DFT results

- FeAuSb4 [P2/m, monoclinic], (001) plane strained biaxially by -3%: PBEsol+DMFT γ 7.884 mJ/(mol K²)
- Ru2O3 [C2/m, monoclinic]: PBEsol+DMFT γ 6.405 mJ/(mol K²)
- ScMo2Al2In2 [Imm2, orthorhombic]: PBEsol+DMFT γ 9.793 mJ/(mol K²)
- Ni6Zn2N, (111)-oriented film, approximately 12 Å thick, indexed in the ordered unit cell, with Co on the outermost Ni sites: PBEsol+DMFT γ 86.040 mJ/(mol K²)
- WMo2O8 [P-3m1, trigonal], +3% biaxial strain parallel to (0001), zero out-of-plane strain: PBEsol+DMFT γ 11.08 mJ/(mol K²)
- CaRuZn2 [P4/mmm, tetragonal]: PBEsol+DMFT γ 4.664 mJ/(mol K²)
- ZrMoN [Pmn21]: PBEsol+DMFT γ 4.515 mJ/(mol K²)
- Ta2Nb3CN4 [P3m1]: PBEsol+DMFT γ 6.32 mJ/(mol K²)
- MnFe2Ni [P-6m2]: PBEsol+DMFT γ 27.592 mJ/(mol K²)
- V2Mn3Al [Cmmm, orthorhombic], uniaxial strain ∥ [100]: +1.6%: PBEsol+DMFT γ 47.760 mJ/(mol K²)
- PdNi3Au3In5 [P3m1, trigonal]: PBEsol+DMFT γ 21.24 mJ/(mol K²)
- Zr2IrRu3 [R-3m, rhombohedral], (0001) plane strained biaxially by -0.75%: PBEsol+DMFT γ 25.236 mJ/(mol K²)
- WNi2 [Cmcm, orthorhombic]: PBEsol+DMFT γ 3.354 mJ/(mol K²)
- NiPt [C2/m]: PBEsol+DMFT γ 23.68 mJ/(mol K²) [observed: Pt0.5Ni0.5 (alloy, disordered fcc, Fm-3m): Sommerfeld coefficient 12.81 mJ/(mol K²) (polycrystal, disordered, low-temperature specific heat)]
- NbW6Al [R-3m]: PBEsol+DMFT γ 12.136 mJ/(mol K²)
- CoPt3Ni2 [C2/m], (100) surface, 12.9 Å film: PBEsol+DMFT γ 95.34 mJ/(mol K²)
- Ti4Al [I4/m, tetragonal]: PBEsol+DMFT γ 23.075 mJ/(mol K²)
- Lu2NiZn [Amm2, orthorhombic]: PBEsol+DMFT γ 7.624 mJ/(mol K²)
- Hf2MnFe3 [R-3m, rhombohedral]: PBEsol+DMFT γ 51.006 mJ/(mol K²)
- La4NiPdN4 [Cmmm, orthorhombic], (001) plane strained biaxially by +1.2%: PBEsol+DMFT γ 0.52 mJ/(mol K²)
- NiAu [P4/nmm]: PBEsol+DMFT γ 17.374 mJ/(mol K²)
- Lu3RuGa2Zn3 [P-62m, hexagonal]: PBEsol+DMFT γ 19.431 mJ/(mol K²)
- TiS [P-6m2, hexagonal]: PBEsol+DMFT γ 0.850 mJ/(mol K²)
- NiPtBi2 [P-3m1, trigonal]: PBEsol+DMFT γ 6.260 mJ/(mol K²)
- CoTi2S4(001) [C2/m, monoclinic], film thickness 5.1 Å: PBEsol+DMFT γ 10.885 mJ/(mol K²)
- CaRhAs [P-6m2, hexagonal]: PBEsol+DMFT γ 6.075 mJ/(mol K²)
- HfNi3 [Pm-3m, cubic]: PBEsol+DMFT γ 4.636 mJ/(mol K²)
- MnRh5Ga6 [Immm, orthorhombic]: PBEsol+DMFT γ 15.52 mJ/(mol K²)
- Mg2Co4AsP3 [Amm2, orthorhombic]: PBEsol+DMFT γ 17.03 mJ/(mol K²)
- Mo2Si [I4/mmm]: PBEsol+DMFT γ 4.731 mJ/(mol K²)
- VAl12 [Im-3, cubic]: PBEsol+DMFT γ 25.38 mJ/(mol K²)
- B19 TiPd [Pmma]: PBEsol+DMFT γ 7.066 mJ/(mol K²)